Hf2W7 (P-3m1, No. 164) by PBEsol => DOS near E_F (about ±0.2 eV) 0.662 states/eV per atom
HfS2(0001) deposited on HfSe3(001) by r²SCAN+rVV10 => work of interfacial separation 0.263 J m-2, minimum atom–atom distance between film and substrate 3.50 Å, interface dipole 0.101 eV